formula & symmetry & case & method & result \\
\hline
Sn(CH$_3$)$_2$(SCN)$_2$ & Pmmn & - & r2SCAN+rVV10 & electron mass (along c) 0.81 m_e; electron mass (along b) 1.2 m_e; electron mass (along a) 7.8 m_e \\
PdCrP(10$\bar{1}$0) slab & P$\bar{6}$2m & Cr termination above P & r2SCAN meta-GGA & outer atoms move out from slab middle (Cr) -0.15 Å \\
RhSeF & C2/m & - & r2SCAN+rVV10 & field gradient Vzz (Rh) -1.31 ×10²¹ V/m²; field gradient's asymmetry (Rh) 0.99; field gradient Vzz (Se) -12.1 ×10²¹ V/m²; field gradient's asymmetry (Se) 0.62; field gradient Vzz (F) -5.17 ×10²¹ V/m²; field gradient's asymmetry (F) 0.51 \\
PtPdSr$_2$Ge$_6$ & Amm2 & - & r2SCAN meta-GGA & lowest optical phonon at the zone centre (negative if imaginary) 81.08 cm⁻¹ \\